Calculated properties

CoS₂ (Pa3̄, no. 205) / r²SCAN+D4 / conventional cell volume 166.7 Å³ / number of formula units Z 4
KLiSiF₆ (P312, no. 149) / r²SCAN+rVV10 / conventional cell volume 119.1 Å³ / number of formula units Z 1 / volume per atom 13.23 Å³
Li₃Ni₄PtGa₂ (R3̄m, no. 166) / r2SCAN meta-GGA / conventional cell volume (hexagonal axes) 343.8 Å³ / number of atoms in the cell 30
Nd₅Mg (R32, no. 155) / r²SCAN+rVV10 / conventional cell volume (hexagonal axes) 585.0 Å³ / number of formula units Z 3 / volume per atom 32.50 Å³
YAgO (P4/nmm) / DFT (PBEsol) / conventional cell volume 107.1 Å³ / number of atoms in the cell 6
EuCo₂Al₉ (P6/mmm, no. 191) / r2SCAN meta-GGA / conventional cell volume (Z = 1) 205.4 Å³ / volume per atom 17.12 Å³
RbNa2P (Pmmn) / r²SCAN+rVV10 / conventional cell volume 234.7 Å³ / number of atoms in the cell 8
Rh3B (Cmcm) / r2SCAN meta-GGA / conventional cell volume (16 atoms) 191.7 Å³ / volume per atom 11.98 Å³
BaPt5Si12 (C2/m) / r2SCAN meta-GGA / conventional cell volume (Z = 4) 1224 Å³ / volume per atom 17.00 Å³
NbWSe₄ (Cm, no. 8) / GFN1-xTB (tight binding) / conventional cell volume (Z = 2) 214.6 Å³
Hf4V4Si3Ge (Amm2) / DFT (PBEsol) (remark: doubtful: it relaxed to a cell whose proportions differ from the given one's by over 8%) / conventional cell volume 376.7 Å³ / number of atoms in the cell 24
Al5SiS4 (I4/m) / PET-MAD-S 1.6 (machine-learned potential) / conventional cell volume (20 atoms) 335.3 Å³